First-principles data

| formula | symmetry | method | unit cell volume (3 atoms) [Å³] |
|---|---|---|---|
| CrMn2 | No. 164 | DFT (r2SCAN) | 43.65 |